Computed values

Bi1 Fe2 O5 Tl1 [P4/mmm, no. 123] by r2SCAN+U => unit-cell volume 119.7 Å³, number of formula units Z 1
Hf2GeC MAX phase by r2SCAN meta-GGA => unit cell volume (Z = 2) 126.6 Å³, volume per atom 15.82 Å³